formula, symmetry, method, remark, result
VK2O3, Cmcm, r2SCAN+U, the magnetic order is undecided, net moment per formula unit 1.00 μB
NpPaK2Se4, P2/m, r2SCAN+rVV10, -, magnetic moment per formula unit 6.0 μB
Bi3GeVMoO12, P1, r2SCAN, -, magnetic moment per formula unit 0.00 μB
Co2Mg3, P4132, r2SCAN, -, total magnetic moment per formula unit 3.12 μB
PmHCl2, R3m, optB86b-vdW, 4f moments left out, net magnetic moment 0.00 μB per formula unit
Rb2AlTe3O12, R-3m, r2SCAN, -, net magnetic moment per formula unit 1.00 μB
WNiO4, P2/c, vdW-DF, not the ground state, net magnetic moment 2.00 μB per formula unit
ReY2C2, Pnma, r2SCAN, -, net magnetic moment 0.00 μB per formula unit
AlMg2AgSe4, I-42m, r2SCAN+rVV10, -, net magnetic moment 0.00 μB per formula unit
AlAg2BSe4, I-4, r2SCAN, -, net moment 0.00 μB/formula unit
KTi3F9, C2, r2SCAN+U, -, net moment 4.00 μB/formula unit
Nd2BiSb3O8I2, I4mm, HSE06, another spin order may be lower, magnetic moment 6.00 μB/formula unit
URb2I6, P21/c, r2SCAN+U, -, net magnetic moment 0.00 μB per formula unit
Ba2CdBi, Fm-3m, r2SCAN, -, magnetic moment 0.00 μB per formula unit
Cs2GeTe3, C2/m, HSE06, -, total magnetic moment 0.00 μB/formula unit
Al6MgSi4, R-3c, r2SCAN, -, total magnetic moment per formula unit 0.00 μB